DFT results

Within r2SCAN+rVV10, AcZrO₂N (space group Pnma, #62) is found to have a conventional cell volume (20 atoms) of 291.0 Å³.
ordered CuCl₀.₅Br₀.₅ (space group Amm2, #38) was studied in PET-MAD-S 1.6 (machine-learned potential), where its conventional cell volume equals 142.5 Å³ and its number of atoms in the cell equals 8.
Within r2SCAN, AlB2-type TaB2 (space group P6/mmm) is found to have a conventional cell volume (Z = 1) of 27.34 Å³.
Within r2SCAN+rVV10, Sm₂As₄O₉ (space group P1̄, #2) is found to have a conventional cell volume (30 atoms) of 446.1 Å³ and a volume per atom of 14.87 Å³.
Pb₇STe₆ (space group R3̄m, #166) was studied in PET-OMAD-S (machine-learned potential), where its conventional cell volume (hexagonal axes, 42 atoms) equals 1354 Å³.
Within r2SCAN+U, Li₂AgNiF₆ (space group P1, #1) is found to have a conventional cell volume of 111.9 Å³ and a number of atoms in the cell of 10.
AgAlS₂O₈ (space group C2/m, #12) was studied in HSE06, where its conventional cell volume (Z = 2) equals 308.7 Å³.
Within LDA, 2H-SnS₂ (space group P3̄m1, #164) is found to have a conventional cell volume (3 atoms) of 65.14 Å³ and a volume per atom of 21.71 Å³.
LiAgSn (space group P63/mmc) was studied in PBE, where its conventional cell volume (Z = 2) equals 121.3 Å³ and its volume per atom equals 20.22 Å³.
B₂NSb (space group I4̄2d, #122) was studied in PET-MAD-S 1.6 (machine-learned potential), where its conventional cell volume (Z = 4) equals 178.5 Å³.
Ru₂CuAl (space group Pmmm, #47) was studied in MACE-MPA-0 (machine-learned potential), where its conventional cell volume equals 53.12 Å³ and its number of formula units Z equals 1.
Within r2SCAN+D3(BJ)-ATM, C₆H₅I₂N (space group P2₁2₁2₁, #19) is found to have a conventional cell volume of 814.0 Å³ and a number of atoms in the cell of 56.
Within PET-OMAD-S (machine-learned potential), Ga₂AlN₃ (space group I4̄m2, #119) is found to have a conventional cell volume of 133.0 Å³ and a number of atoms in the cell of 12.
Within PBEsol, Mg₃Cd₂Zn₃Se₈ (space group Cmm2, #35) is found to have a conventional cell volume of 805.2 Å³, a number of formula units Z of 2 and a volume per atom of 25.16 Å³.
HgTe (space group F4̄3m, #216) was studied in AM05, where its conventional cell volume (Z = 4) equals 288.3 Å³.
InTaO₃ (space group Pm3̄m, #221) was studied in r2SCAN, where its conventional cell volume equals 65.75 Å³ and its number of formula units Z equals 1.